First-principles data

Task: estimate the DFT (LDA) result for ordered BaSe0.5Te0.5 (#160).
Answer: unit-cell volume (hexagonal axes) 448.2 Å³ and number of atoms in the cell 12

Q: What does r2SCAN+rVV10 give for ZnBeGe2N4 (Pc)?
A: The unit-cell volume is 162.9 Å³ and the number of formula units Z is 2.